With r²SCAN, against HSE06's band edges, we obtain for Pd on Zr's site in monoclinic ZrO2 (P21/c) a deepest defect level measured from the nearest band edge of 2.51 eV.
With r²SCAN, against HSE06's band edges, we obtain for Te-site Sb in ZnCu2SiTe2S2 (C2, monoclinic) a deepest defect level measured from the nearest band edge of 0.24 eV, an acceptor energy level E_A measured from the top of the valence band of 0.24 eV, a classical capture barrier of 4.68 eV and an E_peak of the acceptor emission of 1.43 eV.